[DFT (r2SCAN)] La2In3Al in Fmmm: single-crystal elastic constant C11 = 49.3 GPa, single-crystal elastic constant C12 = 48.6 GPa, single-crystal elastic constant C13 = 47.1 GPa, single-crystal elastic constant C22 = 121 GPa, single-crystal elastic constant C23 = 33.0 GPa, single-crystal elastic constant C33 = 130 GPa
[r2SCAN+rVV10] Al2Sn2Se5 in C2/m: single-crystal elastic constant C44 = 8.2 GPa, single-crystal elastic constant C55 = 6.9 GPa, single-crystal elastic constant C66 = 11.7 GPa, single-crystal elastic constant C15 = -1.7 GPa, single-crystal elastic constant C25 = 0.2 GPa, single-crystal elastic constant C35 = -7.1 GPa
[DFT (r2SCAN)] tetragonal Mg3AgIn12 in P4/mmm: single-crystal elastic constant C11 = 60.0 GPa, single-crystal elastic constant C12 = 40.9 GPa, single-crystal elastic constant C13 = 38.9 GPa, single-crystal elastic constant C33 = 62.0 GPa
[DFT (r2SCAN)] tetragonal YFe2Si2 in I4/mmm: single-crystal elastic constant C11 = 194 GPa, single-crystal elastic constant C12 = 108 GPa, single-crystal elastic constant C13 = 80.8 GPa, single-crystal elastic constant C33 = 248 GPa, single-crystal elastic constant C44 = 78.1 GPa, single-crystal elastic constant C66 = 100 GPa
[DFT (r2SCAN)] LaSc2In2 in P4/mbm: single-crystal elastic constant C11 = 104 GPa, single-crystal elastic constant C12 = 49.7 GPa, single-crystal elastic constant C13 = 32.5 GPa, single-crystal elastic constant C33 = 120 GPa, single-crystal elastic constant C44 = 40.1 GPa, single-crystal elastic constant C66 = 43.7 GPa
[DFT (r2SCAN)] ZrTiNi in Pnma: single-crystal elastic constant C11 = 181 GPa, single-crystal elastic constant C12 = 118 GPa, single-crystal elastic constant C13 = 124 GPa, single-crystal elastic constant C22 = 168 GPa, single-crystal elastic constant C23 = 105 GPa, single-crystal elastic constant C33 = 179 GPa
[DFT (r2SCAN)] YMg2Ag in Cmcm: single-crystal elastic constant C44 = 22.5 GPa, single-crystal elastic constant C55 = 51.9 GPa, single-crystal elastic constant C66 = 29.1 GPa
[DFT (r2SCAN)] Sc2Rh2Al in Immm: single-crystal elastic constant C11 = 203 GPa, single-crystal elastic constant C12 = 104 GPa, single-crystal elastic constant C13 = 113 GPa, single-crystal elastic constant C22 = 271 GPa, single-crystal elastic constant C23 = 59.6 GPa, single-crystal elastic constant C33 = 184 GPa
[r2SCAN+rVV10] tetragonal Ag2CuTaTe4 in P-42m: single-crystal elastic constant C11 = 49.3 GPa, single-crystal elastic constant C12 = 13.5 GPa, single-crystal elastic constant C13 = 16.0 GPa, single-crystal elastic constant C33 = 53.0 GPa, single-crystal elastic constant C44 = 14.2 GPa, single-crystal elastic constant C66 = 9.0 GPa
[DFT (r2SCAN)] monoclinic BaCu(SeO3)2 in P21/c: single-crystal elastic constant C44 = 26.0 GPa, single-crystal elastic constant C55 = 23.2 GPa, single-crystal elastic constant C66 = 25.5 GPa, single-crystal elastic constant C15 = -4.3 GPa, single-crystal elastic constant C25 = 4.8 GPa, single-crystal elastic constant C35 = -9.3 GPa
[DFT (r2SCAN)] tetragonal BaNi2P4 (remark: elastically unstable): single-crystal elastic constant C11 = 109 GPa, single-crystal elastic constant C12 = 146 GPa, single-crystal elastic constant C13 = 71.2 GPa, single-crystal elastic constant C33 = 170 GPa, single-crystal elastic constant C44 = 66.7 GPa, single-crystal elastic constant C66 = 49.7 GPa
[r2SCAN+U] Fe3B7O13Cl in R3c: single-crystal elastic constant C11 = 284 GPa, single-crystal elastic constant C12 = 94.7 GPa, single-crystal elastic constant C13 = 85.2 GPa, single-crystal elastic constant C33 = 228 GPa, single-crystal elastic constant C44 = 85.9 GPa, single-crystal elastic constant C14 = -11.6 GPa
[DFT (r2SCAN)] NbRuRhAu in Pmmm: single-crystal elastic constant C44 = 148 GPa, single-crystal elastic constant C55 = 160 GPa, single-crystal elastic constant C66 = 162 GPa
[DFT (r2SCAN)] monoclinic VSiP in C2/m: single-crystal elastic constant C46 = -1.7 GPa
[r2SCAN+rVV10] orthorhombic SrIn2Se2S2 in Cccm: single-crystal elastic constant C44 = 16.6 GPa, single-crystal elastic constant C55 = 18.9 GPa, single-crystal elastic constant C66 = 20.2 GPa
[DFT (r2SCAN)] monoclinic NaNd2OsO6 in P21/c: single-crystal elastic constant C44 = 73.4 GPa, single-crystal elastic constant C55 = 54.5 GPa, single-crystal elastic constant C66 = 68.7 GPa, single-crystal elastic constant C15 = -2.8 GPa, single-crystal elastic constant C25 = -8.4 GPa, single-crystal elastic constant C35 = 9.1 GPa